With r²SCAN+U shifted to the HSE06 gap, we obtain for LiCrGe₂O₆ (P2₁/c, #14) a n at 589 nm along the indicatrix axis 15° from the crystallographic c axis of 1.85, a refractive index at 589 nm in a direction 28° from the a axis of 1.86 and a refractive index nb at 589 nm of 1.87.

With r²SCAN+rVV10, we obtain for MnPt₃Se₈ (R3̄m, #166) (for T = 300 K) a median free path ℓ of the phonons that carry heat of 150 nm, a median velocity of the phonons responsible for heat conduction of 2.2 km s⁻¹ and a median τph (heat carriers) of 48 ps.